formula; space group; theory; perceptual lightness L*; CIE a*; CIELAB yellow-blue coordinate b*; chroma in the CIE L*a*b* colour space
monoclinic RhPt3Sb4; P2/m, monoclinic; r²SCAN; 83; 0.00; 7; 7
hexagonal Ti2CAs; P6_3/mmc, hexagonal; r²SCAN; 73; 3; 1; 3
tetragonal Fe2CoSi; P4mm, tetragonal; r²SCAN; 79; 1; 1; 1